According to r²SCAN with HSE06 band edges, a La substitutional on Ca (La_Ca) in CaCuFS (#129) (at the chemical potential limit most favorable to the defect) (remark: further charges may be stable) has a formation energy E_f of the defect with charge +1 for a Fermi level at the top of the valence band of -0.41 eV and a formation energy E_f of the defect with charge -1 for a Fermi level at the top of the valence band of 5.40 eV.

According to r²SCAN with HSE06 band edges, a Ge vacancy (V_Ge) in AsBe2Ge2P3 (#5) (at the chemical potential limit most favorable to the defect) (remark: further charges may be stable) has a formation energy E_f of the defect with charge +2 for a Fermi level at the top of the valence band of 2.27 eV, a formation energy E_f of the defect with charge +1 for a Fermi level at the top of the valence band of 1.66 eV, a formation energy E_f of the defect with charge 0 for a Fermi level at the top of the valence band of 1.90 eV, a formation energy E_f of the defect with charge -2 for a Fermi level at the top of the valence band of 5.52 eV and a formation energy E_f of the defect with charge -3 for a Fermi level at the top of the valence band of 7.19 eV.

According to r²SCAN with HSE06 band edges, a Nd substitutional on Zn (Nd_Zn) in BeSe4Zn3 (#215) (at the chemical potential limit most favorable to the defect) (remark: further charges may be stable) has a formation energy E_f of the defect with charge +1 for a Fermi level at the top of the valence band of 0.48 eV, a formation energy E_f of the defect with charge -1 for a Fermi level at the top of the valence band of 5.95 eV, a formation energy E_f of the defect with charge -2 for a Fermi level at the top of the valence band of 9.49 eV and a formation energy E_f of the defect with charge -3 for a Fermi level at the top of the valence band of 12.45 eV.

At the r²SCAN with HSE06 band edges level, a dysprosium dopant on a germanium site in chalcopyrite BeGeN₂ (at the chemical potentials of the host's decomposition phases) (remark: further charges may be stable) shows a formation energy E_f of the defect with charge 0 for a Fermi level at the top of the valence band of 4.74 eV and a formation energy E_f of the defect with charge -1 for a Fermi level at the top of the valence band of 5.87 eV.

According to r²SCAN with HSE06 band edges, a Ga substitutional on Li (Ga_Li) in ferroelectric lithium metaniobate (#161) (at the chemical potential limit most favorable to the defect) (remark: further charges may be stable) has a formation energy E_f of the defect with charge +2 for a Fermi level at the top of the valence band of -7.49 eV and a formation energy E_f of the defect with charge +1 for a Fermi level at the top of the valence band of -3.06 eV.

At the r²SCAN+rVV10 with HSE06 band edges level, Sb vacancy in InAl4Sb5 (Imm2) (site 2b at 0 0.5 0.22, in the growth that favours it most) (remark: further charges may be stable) shows a formation energy E_f of the defect with charge -3 for a Fermi level at the top of the valence band of 5.58 eV.

At the r²SCAN with HSE06 band edges level, a C substitutional on N (C_N) in Ca2Li4MgN6Si2 (#12) (Wyckoff 4i, x = 0.38, y = 0, z = 0.69, growth conditions giving the defect its lowest formation energy) shows a formation energy E_f of the defect with charge +1 for a Fermi level at the top of the valence band of 1.06 eV, a formation energy E_f of the defect with charge 0 for a Fermi level at the top of the valence band of 1.54 eV and a formation energy E_f of the defect with charge -1 for a Fermi level at the top of the valence band of 3.16 eV.

At the r²SCAN with HSE06 band edges level, a Fe substitutional on Mg (Fe_Mg) in magnesium selenite (#62) (at the chemical potential limit most favorable to the defect) shows a formation energy E_f of the defect with charge -1 for a Fermi level at the top of the valence band of 5.52 eV and a formation energy E_f of the defect with charge -2 for a Fermi level at the top of the valence band of 10.56 eV.

According to r²SCAN with HSE06 band edges, interstitial N (N_i) in cadmium carbodiimide (#166) (in equilibrium with the competing phases the host would decompose into) has a formation energy E_f of the defect with charge +1 for a Fermi level at the top of the valence band of 3.66 eV, a formation energy E_f of the defect with charge 0 for a Fermi level at the top of the valence band of 3.87 eV, a formation energy E_f of the defect with charge -1 for a Fermi level at the top of the valence band of 5.82 eV, a formation energy E_f of the defect with charge -2 for a Fermi level at the top of the valence band of 8.31 eV and a formation energy E_f of the defect with charge -3 for a Fermi level at the top of the valence band of 10.82 eV.

According to r²SCAN+rVV10 with HSE06 band edges, an In substitutional on Cd (In_Cd) in CdMgTe2 (#115) (at the chemical potential limit most favorable to the defect) has a formation energy E_f of the defect with charge +1 for a Fermi level at the top of the valence band of -1.03 eV and a formation energy E_f of the defect with charge -1 for a Fermi level at the top of the valence band of 3.01 eV.

According to r²SCAN with HSE06 band edges, a Cr substitutional on In (Cr_In) in Bi2In4S9 (#165) (4d (1/3, 2/3, z) with z = 0.02, growth limit where the defect's ΔH_f is lowest) (remark: further charges may be stable) has a formation energy E_f of the defect with charge +3 for a Fermi level at the top of the valence band of 0.51 eV, a formation energy E_f of the defect with charge +1 for a Fermi level at the top of the valence band of 0.42 eV, a formation energy E_f of the defect with charge 0 for a Fermi level at the top of the valence band of 0.27 eV and a formation energy E_f of the defect with charge -1 for a Fermi level at the top of the valence band of 2.04 eV.

At the r²SCAN with HSE06 band edges level, a Co substitutional on Mg (Co_Mg) in cubic dimagnesium germanide (at the chemical potential limit most favorable to the defect) shows a formation energy E_f of the defect with charge +2 for a Fermi level at the top of the valence band of 2.46 eV, a formation energy E_f of the defect with charge +1 for a Fermi level at the top of the valence band of 1.80 eV, a formation energy E_f of the defect with charge 0 for a Fermi level at the top of the valence band of 1.50 eV, a formation energy E_f of the defect with charge -1 for a Fermi level at the top of the valence band of 1.73 eV and a formation energy E_f of the defect with charge -2 for a Fermi level at the top of the valence band of 2.88 eV.

According to r²SCAN with HSE06 band edges, Pr on Mg's site in forsterite (Mg2SiO4) (Pnma) (site 4c at 0.22 0.25 0.49, in the growth that favours it most) (remark: further charges may be stable) has a formation energy E_f of the defect with charge +1 for a Fermi level at the top of the valence band of -2.69 eV and a formation energy E_f of the defect with charge -1 for a Fermi level at the top of the valence band of 9.95 eV.

According to r²SCAN+rVV10 with HSE06 band edges, interstitial S (S_i) in Bi3GaS6 (#36) (at the chemical potential limit most favorable to the defect) (remark: further charges may be stable) has a formation energy E_f of the defect with charge -2 for a Fermi level at the top of the valence band of 4.02 eV.

According to r²SCAN with HSE06 band edges, a N vacancy (Vac_N) in Ba2N3V (#64) (8f site at (0, 0.1, 0.37), most favorable growth conditions for the defect) (remark: further charges may be stable) has a formation energy E_f of the defect with charge +2 for a Fermi level at the top of the valence band of -2.17 eV, a formation energy E_f of the defect with charge +1 for a Fermi level at the top of the valence band of -1.22 eV and a formation energy E_f of the defect with charge 0 for a Fermi level at the top of the valence band of 1.17 eV.

According to r²SCAN+rVV10 with HSE06 band edges, a Sr substitutional on Ag (Sr_Ag) in AgBaTe3Y (#63) (at the chemical potential limit most favorable to the defect) has a formation energy E_f of the defect with charge +1 for a Fermi level at the top of the valence band of 1.75 eV and a formation energy E_f of the defect with charge 0 for a Fermi level at the top of the valence band of 3.08 eV.